Calculated properties

double perovskite Ba2ScTaO6 (Fm-3m) was studied in r2SCAN, where its lowest Γ-point phonon frequency excluding acoustic modes (imaginary reported as negative) equals 111.8 cm^-1, its κ_l,avg (300 K) equals 7.426 W/m-K, its κ_lat ⊥ c at 300 K equals 7.397 W/m-K, its lattice thermal conductivity κ_L along c at 300 K equals 7.485 W/m-K and its orientation-averaged phonon thermal conductivity at 300 K for isotopically pure material equals 7.458 W/m-K.
trigonal PdNi7Ge4 (P-3m1, trigonal) was studied in SevenNet-0 (machine-learned potential), where its lowest Γ-point phonon frequency excluding acoustic modes (imaginary reported as negative) equals 36.60 cm^-1.
Within PBEsol, orthorhombic CoPtSi2 (Pmc21, orthorhombic) is found to have a lowest Γ-point phonon frequency excluding acoustic modes (imaginary reported as negative) of 92.27 cm^-1, an electron-phonon coupling constant λ of 0.285 and a mean free path of electrons at 300 K of 7.947 nm.
Within PBEsol, AgCu2SbTe4 (I-42m) (at 4 GPa) is found to have a lowest Γ-point phonon frequency excluding acoustic modes (imaginary reported as negative) of 25.68 cm^-1.
tetragonal CaMgPb (P4/nmm, tetragonal) (at 2 GPa) was studied in PET-OMat-S (machine-learned potential), where its lowest Γ-point phonon frequency excluding acoustic modes (imaginary reported as negative) equals 55.90 cm^-1.
rhombohedral MgHg3SeTe3 (R3m, rhombohedral) (on the lattice of MgCd3SeTe3) was studied in r2SCAN, where its lowest Γ-point phonon frequency excluding acoustic modes (imaginary reported as negative) equals 17.54 cm^-1.
Within PBEsol, tetragonal LuSc2InN4 (I4/mmm, tetragonal) is found to have a lowest Γ-point phonon frequency excluding acoustic modes (imaginary reported as negative) of 149.2 cm^-1, a κ_l,avg (300 K) of 12.89 W/m-K, a κ_lat ⊥ c at 300 K of 13.70 W/m-K, a lattice thermal conductivity κ_L along c at 300 K of 11.28 W/m-K and an orientation-averaged phonon thermal conductivity at 300 K for isotopically pure material of 12.90 W/m-K.
tetragonal Li2BaZrO4 (I-42m, tetragonal) was studied in r2SCAN, where its lowest Γ-point phonon frequency excluding acoustic modes (imaginary reported as negative) equals 140.3 cm^-1.